Simulation summary

Sr3W2O9 (C2/c, monoclinic), O vacancy, Wyckoff site 8f, x = 0.16, y = 0.01, z = 0.41, optimal growth conditions for forming this defect | r2SCAN with HSE06 band edges (remark: further charges may be stable) | E_f(q = +2, E_F = E_VBM) -5.68 eV | E_f(q = +1, E_F = E_VBM) -2.26 eV | E_f(q = 0, E_F = E_VBM) 1.95 eV
C9H5CrNO4 (P21/c, monoclinic), Cl-for-O substitution, Wyckoff 4e, x = 0.45, y = 0.62, z = 0.05, equilibrated with the competing phases the compound would decompose into | r2SCAN+rVV10 with HSE06 band edges | E_f(q = +1, E_F = E_VBM) 1.55 eV | E_f(q = 0, E_F = E_VBM) 2.32 eV | E_f(q = -1, E_F = E_VBM) 4.47 eV
NaCl-type lithium hydride, Li vacancy, at the chemical potential limit most favorable to the defect | r2SCAN with HSE06 band edges | E_f(q = +1, E_F = E_VBM) 0.63 eV | E_f(q = -1, E_F = E_VBM) 3.80 eV
scandium tantalate (Pnc2, orthorhombic), N-for-O substitution, 4c site at fractional coordinates (0.34, 0.74, 0.56), growth optimized for forming this defect | r2SCAN with HSE06 band edges (remark: further charges may be stable) | E_f(q = +3, E_F = E_VBM) -2.22 eV | E_f(q = +2, E_F = E_VBM) -1.04 eV | E_f(q = +1, E_F = E_VBM) 1.13 eV | E_f(q = 0, E_F = E_VBM) 2.46 eV | E_f(q = -1, E_F = E_VBM) 4.26 eV
BaCu6Ge2S8 (Pbcm, orthorhombic), Cu antisite on the Ba site, at the chemical potential limit most favorable to the defect | r2SCAN with HSE06 band edges | E_f(q = 0, E_F = E_VBM) 1.83 eV | E_f(q = -1, E_F = E_VBM) 1.92 eV | E_f(q = -2, E_F = E_VBM) 4.18 eV | E_f(q = -3, E_F = E_VBM) 5.83 eV
beta-silicon nitride, Mn at an interstitial site, at the chemical potential limit most favorable to the defect | r2SCAN with HSE06 band edges | E_f(q = +2, E_F = E_VBM) -2.12 eV | E_f(q = 0, E_F = E_VBM) 4.93 eV | E_f(q = -1, E_F = E_VBM) 10.41 eV | E_f(q = -2, E_F = E_VBM) 15.73 eV | E_f(q = -3, E_F = E_VBM) 20.17 eV
Ag2HgSnTe2Se2 (C2, monoclinic), Se vacancy, at the chemical potential limit most favorable to the defect | r2SCAN+rVV10 with HSE06 band edges (remark: further charges may be stable) | E_f(q = 0, E_F = E_VBM) 1.10 eV
antifluorite potassium hexachloroplatinate, Ba-for-K substitution, assuming phase equilibrium with the bulk decomposition products | r2SCAN+rVV10 with HSE06 band edges (remark: further charges may be stable) | E_f(q = +1, E_F = E_VBM) -1.81 eV | E_f(q = 0, E_F = E_VBM) 0.34 eV
BaSr2F6 (I4/mmm), interstitial H, in the growth that favours it most | r2SCAN with HSE06 band edges | E_f(q = +1, E_F = E_VBM) -2.97 eV | E_f(q = 0, E_F = E_VBM) 2.98 eV | E_f(q = -1, E_F = E_VBM) 7.82 eV
α-magnesium sulfate, H at an interstitial site, at the chemical potential limit most favorable to the defect | r2SCAN with HSE06 band edges | E_f(q = +1, E_F = E_VBM) -1.93 eV | E_f(q = -1, E_F = E_VBM) 6.83 eV
Ag2BeSiS4 (I-4, tetragonal), Mn-for-Be substitution, at the chemical potential limit most favorable to the defect | r2SCAN with HSE06 band edges (remark: further charges may be stable) | E_f(q = -1, E_F = E_VBM) 3.48 eV | E_f(q = -2, E_F = E_VBM) 7.30 eV | E_f(q = -3, E_F = E_VBM) 10.83 eV
Ti2O(PO4)2 (P-1, triclinic), Si-for-Ti substitution, Wyckoff 2i, x = 0.14, y = 0.38, z = 0.31, growth conditions giving the defect its lowest formation energy | r2SCAN with HSE06 band edges | E_f(q = +1, E_F = E_VBM) -0.86 eV | E_f(q = 0, E_F = E_VBM) 0.33 eV